Calculated properties

Compound & Space group & System & Method & Remark & Mean transverse strain [%] \\
\hline
AlB2-type YB$_2$ & P6/mmm, No. 191 & +1% uniaxial deformation along [11$\bar{2}$0] & DFT (PBEsol) & - & -0.146 \\
tetragonal MgH$_2$ & - & +0.5% uniaxial deformation along [110] & DFT (PBEsol) & doubtful & -0.042 \\
GaAlN2 & P4/mmm & -2% uniaxial strain along [001] & DFT (PBEsol) & - & 0.649 \\
K$_2$PdC$_2$ & P$\bar{3}$m1, No. 164 & +0.5% uniaxial deformation along [0001] & DFT (PBEsol) & - & -0.097 \\